Simulation summary

zinc-blende HgTe by PBEsol (remark: doubtful: two programs disagree under PBEsol) -> average lattice thermal conductivity at 300 K 2.396 W/m·K, average lattice thermal conductivity of the isotopically pure crystal at 300 K 2.408 W/m·K [experiment: thermal conductivity = 2 W/(m K) (sphalerite, 300 K)]
ScHfN [P3m1] by r²SCAN -> ΔHf -1.4 eV/atom
WMoSe4 [Cmm2], Se on W's site, in the growth that favours it most by r²SCAN+rVV10 with HSE06 band edges (remark: further charges may be stable) -> formation energy E_f of the defect with charge +2 for a Fermi level at the top of the valence band 3.07 eV, formation energy E_f of the defect with charge +1 for a Fermi level at the top of the valence band 2.63 eV, formation energy E_f of the defect with charge 0 for a Fermi level at the top of the valence band 2.63 eV, formation energy E_f of the defect with charge -1 for a Fermi level at the top of the valence band 3.35 eV, formation energy E_f of the defect with charge -2 for a Fermi level at the top of the valence band 4.63 eV, formation energy E_f of the defect with charge -3 for a Fermi level at the top of the valence band 6.45 eV
cubic Mg2Ta2O7 [Fd-3m] by PBEsol -> electron effective mass m* 0.46 m₀
orthorhombic Mg6Rh5Pt [Immm] by r²SCAN -> 4d-projected local density of states at the Fermi level per eV per rhodium atom 0.55, 5d-projected local density of states at the Fermi level per eV per platinum atom 0.21
tetragonal Tm4Mn4Sn7 [I4/mmm] by r²SCAN -> Tm 5d electron count per atom (filled states) 2.2, centroid of the occupied Tm 5d PDOS (EF = 0) -2.28 eV, Mn 3d electron count per atom (filled states) 5.6, centroid of the occupied Mn 3d PDOS (EF = 0) -3.07 eV, Sn 5s electron count per atom (filled states) 1.4, centroid of the occupied Sn 5s PDOS (EF = 0) -7.70 eV
hexagonal Hf4ZnAlC2 [P-6m2] by r²SCAN -> width of the hyperbolic frequency range 0.00 eV, average interband contribution to Im(ε) in the 800–2500 nm range 26
4H-SiC, Si-site vanadium adjacent to interstitial F by HSE06 -> association energy for EF at the VBM (energy cost of separating the pair) 0.88 eV, association energy for EF at midgap (energy cost of separating the pair) 0.71 eV, association energy for EF at the CBM (energy cost of separating the pair) 0.31 eV, association energy for neutral pair from neutral constituents (energy cost of separating the pair) 2.07 eV